## Li2MgSiS4 in Pmn21
PBE results
net magnetic moment: 0.00 μB per formula unit

## hexagonal NaZnAl2N3 in P63/mmc, no. 194
r2SCAN results
net magnetic moment: 0.00 μB per formula unit

## cubic IrZnGa2 in Fm-3m, no. 225
r2SCAN results
net magnetic moment: 0.00 μB per formula unit

## orthorhombic Ni14IrGa in Amm2, no. 38
r2SCAN results
net magnetic moment: 9.98 μB per formula unit

## monoclinic Pt2VTeSe5 in Cm, no. 8
optPBE-vdW results
remark: doubtful: it relaxed to a cell whose proportions differ from the given one's by over 8%; another spin order may be lower
net magnetic moment: 0.93 μB per formula unit

## monoclinic MnFeB8 in P2/m, no. 10
PBE results
net magnetic moment: 0.47 μB per formula unit

## Na2FeSnS4 in Fmm2
LDA results
net magnetic moment: 0.00 μB per formula unit

## tetragonal MnIn in P4/mmm, no. 123
TM results
remark: other calculations of this phase find no net moment
net magnetic moment: 2.89 μB per formula unit